Computed values

r2SCAN predicts that CrMnRuSn in F-43m, No. 216 has a net magnetic moment of 1.06 μB per formula unit. r2SCAN predicts that LiCeNi4As4 in Cmmm, No. 65 has a net magnetic moment of 0.84 μB per formula unit. PBEsol predicts that PdPb2 in Fm-3m, No. 225 has a net magnetic moment of 0.00 μB per formula unit. r2SCAN predicts that Ba3GaO5 in Pnma, No. 62 (remark: the magnetic order is undecided) has a net magnetic moment of 1.00 μB per formula unit. PBE gives thallium(I) fluoride in P4/nmm, No. 129 a net magnetic moment of 0.00 μB per formula unit. r2SCAN+D4 gives HfS2Br2 in C2/m, No. 12 a net magnetic moment of 0.00 μB per formula unit. r2SCAN gives CoTaO4 in I41md a net magnetic moment of 0.00 μB per formula unit. r2SCAN gives Li3Cu5GaGe3 in Imm2, No. 44 a net magnetic moment of 0.00 μB per formula unit. r2SCAN gives Ca5V3O13 in P-6 a net magnetic moment of 0.00 μB per formula unit. r2SCAN predicts that KNaRh2Sn5 in I4/mcm, No. 140 has a net magnetic moment of 0.00 μB per formula unit. r2SCAN gives Th3Si4 in Immm, No. 71 a net magnetic moment of 0.00 μB per formula unit. HSE06 gives Rb2K4O3 in C2/m, No. 12 a net magnetic moment of 0.00 μB per formula unit. PBE+U predicts that Mn2BiSb2O7 in Cmc21, No. 36 has a net magnetic moment of 0.00 μB per formula unit. r2SCAN gives V2SnC MAX phase in P63/mmc (remark: the magnetic order is undecided) a net magnetic moment of 0.00 μB per formula unit. LDA gives L10 NiPt a net magnetic moment of 0.00 μB per formula unit. r2SCAN+rVV10 gives CsInBiSb in Pc a net magnetic moment of 0.00 μB per formula unit. LDA predicts that Co4PdPt3 in I4/mmm, No. 139 (remark: another spin order may be lower) has a net magnetic moment of 8.71 μB per formula unit. r2SCAN predicts that CoGa10 in P4/mmm, No. 123 has a net magnetic moment of 0.00 μB per formula unit. r2SCAN predicts that Fe2NiPb in F-43m, No. 216 (remark: another spin order may be lower) has a net magnetic moment of 5.78 μB per formula unit. AM05 gives MnGa4 in Im-3m, No. 229 (remark: in its own antiferromagnetic order) a net magnetic moment of 0.00 μB per formula unit. r2SCAN gives CsCl-type NpAs in Pm-3m a net magnetic moment of 3.98 μB per formula unit. PBEsol predicts that Li4BaAl in R-3m has a net magnetic moment of 0.00 μB per formula unit. r2SCAN gives Ag2CuPSe4 in I-4, No. 82 a net magnetic moment of 0.00 μB per formula unit. r2SCAN gives OsRh6Ir4 in C2/m a net magnetic moment of 0.00 μB per formula unit. r2SCAN predicts that TiVSn in Pnma has a net magnetic moment of 0.00 μB per formula unit. r2SCAN gives yavapaiite-type BaSn(PO4)2 a net magnetic moment of 0.00 μB per formula unit. r2SCAN+rVV10 predicts that rubidium lead trichloride in P63, No. 173 has a net magnetic moment of 0.00 μB per formula unit. r2SCAN+rVV10 predicts that ZnGaSnSb3 in C2221, No. 20 has a net magnetic moment of 0.00 μB per formula unit. r2SCAN+rVV10 predicts that DyICl2 in Cmcm, No. 63 (remark: 4f moments left out) has a net magnetic moment of 0.00 μB per formula unit. r2SCAN gives Ba5C2F2 in Cm, No. 8 a net magnetic moment of 0.49 μB per formula unit. rSCAN gives AgCoRhF6 in P312 a net magnetic moment of 3.00 μB per formula unit. r2SCAN gives CuZr2MoN4 in P1 a net magnetic moment of 0.00 μB per formula unit.